compound	space group	method	result
GaFeMn6O2	Fm-3m	rMS-RPBEl	density of states within about 0.2 eV of the Fermi level 0.409 states/eV per atom; spin polarisation near the Fermi level -41.10 %; largest spin moment on one atom 3.043 μB
film of Cu2O(110) on LaLuO3(001)	-	r2SCAN+rVV10 with HSE06 band edges	valence offset (film less substrate) 1.89 eV; conduction offset (film less substrate) -2.71 eV